First-principles data

formula, symmetry, case, theory, result
ordered Hf0.75Zr0.25O2, P1, "substitutional N impurity at the O site, site 1a at 0.81 0.75 0.74", r2SCAN with HSE06 band edges, emission linewidth at 300 K for electron capture by the 0 charge state 0.70 eV
NaNbO2F2, P21/c, -, HSE, calculated VBM–CBM gap 4.98 eV
CaPd4ZnSn2, R-3m, -, r²SCAN, unscreened Drude plasma energy 6.20 eV; lowest principal unscreened plasma frequency 5.33 eV; lowest plasmon energy ħω_pl 12.29 eV; −ε_1/ε_2 at 633 nm 0.79; α_s (opaque sample) 34 %; visible light transmittance of a 10 nm film 48 %
Ti3Nb3Sb2, Pmm2, -, r²SCAN, electron occupation of the 3d subshell per titanium atom 3.0; normalized first moment of the occupied Ti 3d projected density of states about E_F -1.30 eV; electron occupation of the 4d subshell per niobium atom 4.5; normalized first moment of the occupied Nb 4d projected density of states about E_F -1.86 eV; electron occupation of the 5s subshell per antimony atom 1.4; normalized first moment of the occupied Sb 5s projected density of states about E_F -10.58 eV
KV2Br6, P-31m, spins ferromagnetic, HSE, largest on-site spin moment 2.379 μ_B
Sr2MgAg2, C2/c, -, r²SCAN, CIE L* 89; CIE a* 1; b* value 2; chroma (C*_ab) 2
NbCoGa2, P4/mmm, -1% uniaxial strain along [100], GGA-PBEsol, minimum optical phonon frequency ω_min at the Γ point (imaginary modes negative) 122.4 cm^-1
Im-3m Mo(110) on I-42m Cu2ZnGeSe4(001), -, -, r2SCAN+rVV10, shortest interfacial contact distance 2.53 angstrom; interfacial dipole -0.0724 eV
"cubic ZnTe (111)A/α-Zn2SiO4 (21-31) heterostructure, lattice match 2", -, -, r2SCAN+rVV10 with HSE06 band edges, valence band offset ΔE_v (positive if lower in Zn2SiO4) 2.85 eV; conduction band offset ΔE_c (positive if lower in Zn2SiO4) 0.0309 eV
mullite-type YMn2O5, -, "(010) surface, terminated by 2 O, with Y beneath, from the bulk band edges", r2SCAN+U, surface ionization potential 4.90 eV
Ta3VB8, Fmmm, -, r²SCAN, ρ 10.62 g cm⁻³; atomization energy per atom 7.21 eV per atom; Fermi-level density of states 0.298 per eV per atom
BaSrPdGa, R3m, -, GGA-PBEsol, DOS within ~0.2 eV of E_F 0.987 states/eV per atom; average band velocity magnitude at E_F 3.161 10⁵ m/s; modulus of rigidity (Hill average) 4.06 GPa; Hill-averaged Young's modulus 11.40 GPa; elastic stiffness c11 38.40 GPa; elastic stiffness c12 31.59 GPa
Pm-3m VIr3(110) on P213 RhSi(110), -, -, r2SCAN+rVV10, interface separation energy 4.70 J m⁻²; shortest interfacial contact distance 2.39 angstrom; CPD -0.406 eV
TlHgRhF6, P312, -, r2SCAN+SOC, VB spin splitting 160 meV; spin splitting of the conduction band 120 meV
Ta2V3Si, P63/mmc, -, PBEsol+SOC, ħΩ_p 3.4 eV; root-mean-square Fermi velocity 0.27 ×10⁶ m/s; N(E_F) for both spins 0.88 per eV per atom; λ 0.77; λ_tr 0.74; phonon energy ħω where cumulative λ_tr(ω) reaches λ_tr/2 23 meV
RbCaCl3, I4/mcm, -, r2SCAN+rVV10, electron occupation of the 4p subshell per rubidium atom 6.0; Rb 4p-band center vs. VBM (occupied states) -8.34 eV; electron occupation of the 3p subshell per chlorine atom 5.8; Cl 3p-band center vs. VBM (occupied states) -0.89 eV